First-principles data

r2SCAN meta-GGA predicts that Sc₈PtAl₂ [Immm] has a ⟨q_Bader⟩(Sc) of 1.13 e, a ⟨q_Bader⟩(Pt) of -3.56 e and a ⟨q_Bader⟩(Al) of -2.73 e.

r2SCAN meta-GGA gives ScGa₆ [P4/nbm] a ⟨q_Bader⟩(Sc) of 1.50 e and a ⟨q_Bader⟩(Ga) of -0.25 e.

r2SCAN meta-GGA gives ordered Hf₀.₅Ti₂.₅N₂ [C2/m] a ⟨q_Bader⟩(Hf) of 2.06 e, a ⟨q_Bader⟩(Ti) of 1.15 e and a ⟨q_Bader⟩(N) of -1.95 e.

r2SCAN meta-GGA gives Rb₂AlH₂F₃ [Cmmm] a ⟨q_Bader⟩(Rb) of 0.88 e, a ⟨q_Bader⟩(Al) of 2.54 e, a ⟨q_Bader⟩(H) of -0.78 e and a ⟨q_Bader⟩(F) of -0.92 e.

r2SCAN meta-GGA predicts that PdSnTe [Pbca] has a ⟨q_Bader⟩(Pd) of -0.49 e, a ⟨q_Bader⟩(Sn) of 0.69 e and a ⟨q_Bader⟩(Te) of -0.21 e.

r2SCAN+U gives K₂Ni(H₂P₂O₇)₂·2H₂O [P1̄] a ⟨q_Bader⟩(K) of 0.91 e, a ⟨q_Bader⟩(Ni) of 1.44 e, a ⟨q_Bader⟩(H) of 0.65 e, a ⟨q_Bader⟩(P) of 3.87 e and a ⟨q_Bader⟩(O) of -1.50 e.

r2SCAN+rVV10 gives In₄Se₃S₂ [C2/m] a ⟨q_Bader⟩(In) of 1.13 e, a ⟨q_Bader⟩(Se) of -0.87 e and a ⟨q_Bader⟩(S) of -0.95 e.

r2SCAN meta-GGA predicts that Pd5Al6 [Immm] has a ⟨q_Bader⟩(Pd) of -2.10 e and a ⟨q_Bader⟩(Al) of 1.75 e.

r2SCAN meta-GGA gives SrNiIrZn [R3m] a ⟨q_Bader⟩(Sr) of 1.40 e, a ⟨q_Bader⟩(Ni) of -0.24 e, a ⟨q_Bader⟩(Ir) of -1.21 e and a ⟨q_Bader⟩(Zn) of 0.06 e.

r2SCAN meta-GGA predicts that La2RhAl3 [P63/mmc] has a ⟨q_Bader⟩(La) of 1.15 e, a ⟨q_Bader⟩(Rh) of -2.54 e and a ⟨q_Bader⟩(Al) of 0.08 e.

r2SCAN meta-GGA predicts that La2Pd6Si [Immm] has a ⟨q_Bader⟩(La) of 1.62 e, a ⟨q_Bader⟩(Pd) of -0.66 e and a ⟨q_Bader⟩(Si) of 0.71 e.

r2SCAN+rVV10 predicts that C17H14O [P-1] has a ⟨q_Bader⟩(C) of 0.03 e, a ⟨q_Bader⟩(H) of 0.05 e and a ⟨q_Bader⟩(O) of -1.18 e.

r2SCAN+U gives Sr2AlV11O22 [Amm2] a ⟨q_Bader⟩(Sr) of 1.66 e, a ⟨q_Bader⟩(Al) of 2.56 e, a ⟨q_Bader⟩(V) of 2.04 e and a ⟨q_Bader⟩(O) of -1.29 e.

r2SCAN meta-GGA gives Mo₂CrGa [Ama2] a ⟨q_Bader⟩(Mo) of -0.01 e, a ⟨q_Bader⟩(Cr) of 0.41 e and a ⟨q_Bader⟩(Ga) of -0.38 e.

r2SCAN meta-GGA gives SrCuAu4Al2 [R-3m] a ⟨q_Bader⟩(Sr) of 1.45 e, a ⟨q_Bader⟩(Cu) of 0.32 e, a ⟨q_Bader⟩(Au) of -1.32 e and a ⟨q_Bader⟩(Al) of 1.76 e.

r2SCAN+rVV10 gives Ta3Te4Se2 [P3m1] a ⟨q_Bader⟩(Ta) of 1.40 e, a ⟨q_Bader⟩(Te) of -0.62 e and a ⟨q_Bader⟩(Se) of -0.86 e.